Crystal; Space group; Theory; Remark; Result
Au2RbCs3P2; #6; SevenNet-l3i5 (machine-learned potential); -; "unit-cell volume 288.8 Å³; number of atoms in the cell 8"
Ca5SrO6; #12; PET-OMat-S (machine-learned potential); -; "unit cell volume 354.1 Å³; number of atoms in the cell 24"
KAgH2; C2/m; vdW-DF-cx; -; "cell volume (Z = 4) 293.1 Å³; volume per atom 18.32 Å³"
CsYCdBr6; P312; r2SCAN meta-GGA; -; "unit cell volume 369.8 Å³; number of formula units Z 1"
FeMn4Hf5; #123; r2SCAN meta-GGA; doubtful; "cell volume V 176.1 Å³; number of atoms in the cell 10"
MnLaSi; #129; MACE-MPA-0 (machine-learned potential); -; "volume of the unit cell (6 atoms) 125.9 Å³; volume per atom 20.99 Å³"
Pb3MgNb2O9; P-3m1; DFT (PBE); -; "volume of the unit cell (15 atoms) 202.8 Å³; volume per atom 13.52 Å³"
InScO3; #10; r2SCAN meta-GGA; -; cell volume (Z = 2) 199.4 Å³